Formula & Space group & System & Method & Remark & Result & experiment \\
\hline
Cu$_3$Ir & No. 12 & - & N12 & - & average DOS within approximately ±0.2 eV of the Fermi level 0.681 states/eV per atom; average Fermi velocity 3.742 10⁵ m/s & - \\
AuCuPd$_4$Sn$_2$ & No. 47 & - & r2SCAN+SOC & - & average DOS within approximately ±0.2 eV of the Fermi level 0.551 states/eV per atom & - \\
Ti2ZnSn & I-4m2 & - & optPBE-vdW & - & average DOS within approximately ±0.2 eV of the Fermi level 0.780 states/eV per atom; average Fermi velocity 1.903 10⁵ m/s & - \\
Zr2C & P-3m1 & on the lattice of Ti2C & WC & - & average DOS within approximately ±0.2 eV of the Fermi level 0.718 states/eV per atom; average Fermi velocity 3.803 10⁵ m/s & - \\
Cr$_2$MnV$_5$ & No. 139 & - & DFT-LDA & - & average DOS within approximately ±0.2 eV of the Fermi level 1.062 states/eV per atom & - \\
Nb2PdAl3 & P63/mmc & (10-10) surface, 4.5 Å film & DFT (PBEsol) & - & average DOS within approximately ±0.2 eV of the Fermi level 0.944 states/eV per atom & - \\
AlAu$_2$Ca$_2$Ga$_3$ & No. 8 & under uniaxial strain of +3.6% in the [100] direction & DFT (r2SCAN) & - & average DOS within approximately ±0.2 eV of the Fermi level 0.277 states/eV per atom; elastic strain energy 8.539 meV per atom; σ (uniaxial, tension positive) 3.792 GPa & - \\
Nb$_2$SbTi & No. 131 & - & DFT (r2SCAN) & - & average DOS within approximately ±0.2 eV of the Fermi level 1.179 states/eV per atom & - \\
Ti4Ag3 & I4/mmm & - & DFT (PBEsol) & - & average DOS within approximately ±0.2 eV of the Fermi level 0.589 states/eV per atom & - \\
Ca3MgZn3 & Imm2 & - & DFT-LDA & - & average DOS within approximately ±0.2 eV of the Fermi level 0.738 states/eV per atom & - \\
HfS$_2$Se$_2$Te$_2$Zr$_2$ & No. 8 & ε$_{biax}$ = +1.2% in the (001) plane & DFT-LDA & - & average DOS within approximately ±0.2 eV of the Fermi level 0.153 states/eV per atom & - \\
BiCdSbZn$_2$ & No. 164 & ε$_{biax}$ = -1.5% in the (0001) plane & AM05 & - & average DOS within approximately ±0.2 eV of the Fermi level 0.348 states/eV per atom & - \\
CoPd$_3$ & No. 194 & ε$_{biax}$ = +0.75% in the (0001) plane & DFT (r2SCAN) & - & average DOS within approximately ±0.2 eV of the Fermi level 1.080 states/eV per atom; spin polarization near E$_F$ -76.08 %; maximum atom-resolved spin moment 2.283 Bohr magnetons & unstrained CoPd3 (phase not stated): ordered moment 2 μB (for Co, neutron diffraction) \\
Co$_5$Cu & No. 189 & - & DFT (r2SCAN) & - & average DOS within approximately ±0.2 eV of the Fermi level 0.650 states/eV per atom; spin polarization near E$_F$ -60.53 %; G$_H$ 85.17 GPa; Hill-averaged Young's modulus 225.6 GPa; C$_{11}$ 330.3 GPa; C$_{12}$ 195.5 GPa & - \\
SnSi3 & P-4m2 & on the lattice of GeSi3 & DFT (PBEsol) & - & average DOS within approximately ±0.2 eV of the Fermi level 0.062 states/eV per atom & - \\
B2 TiCu & Pm-3m & - & AM05+SOC & doubtful: a missing or small moment may come from starting with too little spin, or none & average DOS within approximately ±0.2 eV of the Fermi level 1.891 states/eV per atom & - \\
tungsten & No. 223 & under uniaxial strain of -1.5% in the [110] direction & MS1 & doubtful & average DOS within approximately ±0.2 eV of the Fermi level 0.349 states/eV per atom & - \\
F$_6$PdSn & No. 148 & ε$_{biax}$ = +1.5% in the (0001) plane & mBEEF & - & average DOS within approximately ±0.2 eV of the Fermi level 0.756 states/eV per atom; elastic strain energy -0.336 meV per atom; mean in-plane stress σ$_∥$ (positive = tensile) 0.248 GPa & - \\
Hf2TiN & Cmmm & on the lattice of Hf2ZrN & DFT (r2SCAN) & - & average DOS within approximately ±0.2 eV of the Fermi level 0.568 states/eV per atom; average Fermi velocity 3.236 10⁵ m/s & - \\
In2AlAs3 & P-3m1 & - & DFT (PBEsol) & doubtful & average DOS within approximately ±0.2 eV of the Fermi level 0.482 states/eV per atom & - \\
TaB & Cmcm & +1.5% uniaxial strain along [001], other dimensions held & DFT-LDA & - & average DOS within approximately ±0.2 eV of the Fermi level 0.212 states/eV per atom; average Fermi velocity 6.399 10⁵ m/s & - \\
AlCo$_2$Fe$_2$ & No. 166 & (0001) face, thickness t = 4.1 Å & PBEsol+SOC & - & average DOS within approximately ±0.2 eV of the Fermi level 0.721 states/eV per atom; maximum atom-resolved spin moment 2.825 Bohr magnetons; maximum magnitude of the site-projected orbital moment 0.061 Bohr magnetons & - \\
GaMg$_6$Pd$_2$ & No. 164 & - & TM & - & average DOS within approximately ±0.2 eV of the Fermi level 0.286 states/eV per atom & - \\
GaPt$_2$Sc$_2$ & No. 71 & (100) face, thickness t = 8.5 Å & optB88-vdW & - & average DOS within approximately ±0.2 eV of the Fermi level 0.799 states/eV per atom & - \\